{"compound": "rhombohedral zirconium dibromide (101̄1)", "space_group": "R3̄", "system": "14.5 Å slab", "method": "PBEsol", "VBM depth below vacuum [eV]": 4.64}
{"compound": "tetragonal CdHgMg₂S₄ (102)", "space_group": "I4̄2m", "system": "CdHgMg2S4-terminated, with CdHgMg2S4 beneath, from the bulk band edges", "method": "r2SCAN", "VBM depth below vacuum [eV]": 6.39}